SrLaON (space group No. 160) by DFT-HSE06 → theoretical VBM–CBM gap 2.68 eV